Simulation summary

r2SCAN with HSE06 band edges run on La2Ti2SiO9 [C2/m], Ti on Si's site finished: unpaired electrons (charge +4) = 2, unpaired electrons (charge +1) = 1, unpaired electrons (charge 0) = 0.00
r2SCAN+rVV10 with HSE06 band edges run on V2O5 [Pnma], Cr on V's site, site 4c at 0.37 0.25 0.02 (remark: further charges may be stable) finished: unpaired electrons (charge +1) = 0.00, unpaired electrons (charge 0) = 1
r2SCAN with HSE06 band edges run on monoclinic WSrBa2O6 [C2/m, No. 12], O vacancy defect (VO), crystallographic position 8j, x/a = 0.04, y/b = 0.27, z/c = 0.32 (remark: further charges may be stable) finished: unpaired electrons (charge +2) = 0.00, unpaired electrons (charge +1) = 1
r2SCAN with HSE06 band edges run on chalcopyrite CuAlS2 [I-42d], Al on S's site finished: unpaired electrons (charge +2) = 1, unpaired electrons (charge +1) = 0.00, unpaired electrons (charge 0) = 1, unpaired electrons (charge -1) = 0.00, unpaired electrons (charge -2) = 1